## CdBa2TeO6 (R-3), (0001) slab
r2SCAN results
surface ionisation energy: 4.6 eV

## low quartz (SiO2), As(Si)-As(Si) associate
r2SCAN results
remark: the host may rearrange around As_Si–As_Si(0)
binding energy Eb for As(Si)[-1] + As(Si)[+1] → (As(Si)-As(Si))[0] (energy cost of separating the pair): 2.01 eV

## Td-TaIrTe4(001) on a bcc K(111) substrate
r2SCAN+rVV10 results
work per unit area to separate the interface into two free surfaces: 0.71 J/m^2
shortest distance across the interface: 3.33 Å
work function of the film minus that of the substrate: 2.37 eV

## Mo2RuNb (P4/mmm)
PBEsol results
single-crystal elastic constant C13: 211.7 GPa
single-crystal elastic constant C33: 362.6 GPa
single-crystal elastic constant C44: 99.76 GPa
orientationally averaged unscreened plasma frequency: 5.853 eV
unscreened plasma energy in the basal plane: 5.665 eV
c-axis Drude plasma frequency: 6.212 eV

## La2ZnPdO6 (P21/c), La on Pd's site, in equilibrium with the phases into which the crystal would decompose
r2SCAN with HSE06 band edges results
formation energy E_f of the defect with charge +1 for a Fermi level at the top of the valence band: 4.03 eV
formation energy E_f of the defect with charge 0 for a Fermi level at the top of the valence band: 4.25 eV
formation energy E_f of the defect with charge -1 for a Fermi level at the top of the valence band: 4.88 eV

## NaVO2F2 (P21)
r2SCAN results
E_hull: 0.0 meV per atom
atomization energy per atom: 5.02 eV atom⁻¹
ρ: 3.15 g cm⁻³

## PuInO4 (Cmmm)
r2SCAN results
E_hull: 60 meV per atom
atomization energy per atom: 5.34 eV atom⁻¹
ρ: 8.56 g cm⁻³
E_form (SOC): -2.564 eV atom⁻¹

## SnZn2Rh4Ni (P4/mmm)
r2SCAN results
N(EF) with SOC: 0.25 per eV per atom